Simulation summary

## Re2BC in P-3m1
DFT-r2SCAN results
shear modulus G: 283 GPa
Young's modulus E: 687 GPa

## MoRh2 in Cmcm
DFT-r2SCAN results
shear modulus G: 146 GPa
Young's modulus E: 376 GPa
Poisson ratio (ν): 0.29
D_calc: 11.8 g cm⁻³
bulk modulus B: 292 GPa
universal anisotropy index (5G_V/GR + KV/KR − 6): 0.06

## C14H7N4O12Rb in P-1
r2SCAN+rVV10 results
shear modulus G: 5.5 GPa
Young's modulus E: 14.5 GPa
Poisson ratio (ν): 0.33
D_calc: 2.00 g cm⁻³
bulk modulus B: 13.7 GPa
universal anisotropy index (5G_V/GR + KV/KR − 6): 1.2

## Sc2Ir5B4 in Fmmm
DFT-r2SCAN results
shear modulus G: 117 GPa
Young's modulus E: 301 GPa
Poisson ratio (ν): 0.29
D_calc: 12.6 g cm⁻³
bulk modulus B: 235 GPa
universal anisotropy index (5G_V/GR + KV/KR − 6): 0.37

## InF4 in C2/m
r2SCAN+rVV10 results
shear modulus G: 7.6 GPa
Young's modulus E: 20.5 GPa
Poisson ratio (ν): 0.34
D_calc: 4.06 g cm⁻³
bulk modulus B: 3.9 GPa
universal anisotropy index (5G_V/GR + KV/KR − 6): 17

## PdCrTiO6 in P4_2nm
r2SCAN+U results
shear modulus G: 88 GPa
Young's modulus E: 233 GPa

## K7Ta(SO4)6 in R-3
DFT-r2SCAN results
shear modulus G: 14.8 GPa
Young's modulus E: 37.6 GPa
Poisson ratio (ν): 0.27
D_calc: 2.76 g cm⁻³
bulk modulus B: 27.0 GPa
universal anisotropy index (5G_V/GR + KV/KR − 6): 0.98

## hexagonal Mn3Ge
DFT-r2SCAN results
shear modulus G: 61 GPa

## LaGaSn in P3m1
DFT-r2SCAN results
shear modulus G: 41 GPa
Young's modulus E: 100 GPa

## TlPt2S3 in P-3m1
DFT-r2SCAN results
shear modulus G: 20.6 GPa
Young's modulus E: 51.7 GPa
Poisson ratio (ν): 0.26
D_calc: 8.56 g cm⁻³
bulk modulus B: 24.9 GPa
universal anisotropy index (5G_V/GR + KV/KR − 6): 3.5

## In31AsN32 in Pm-3m
DFT-r2SCAN results
shear modulus G: 109 GPa
Young's modulus E: 272 GPa

## calcium metagermanate wollastonite in P-1
DFT-r2SCAN results
shear modulus G: 41 GPa
Young's modulus E: 107 GPa
experiment: CaGeO3 (perovskite, Pnma): shear modulus = 109 GPa (isotropic aggregate)

## MgNiGe in Pnma
DFT-r2SCAN results
shear modulus G: 46 GPa
Young's modulus E: 120 GPa

## Ta2V4O9 in P321
r2SCAN+U results
shear modulus G: 75 GPa
Young's modulus E: 197 GPa

## La2RhIrGa in P4/nmm
DFT-r2SCAN results
shear modulus G: 32.3 GPa
Young's modulus E: 85.3 GPa
Poisson ratio (ν): 0.32
D_calc: 8.80 g cm⁻³
bulk modulus B: 79.3 GPa
universal anisotropy index (5G_V/GR + KV/KR − 6): 0.36

## ordered In0.5Ga0.5Se0.5S0.5 in P-3m1
r2SCAN+rVV10 results
shear modulus G: 18 GPa
Young's modulus E: 46 GPa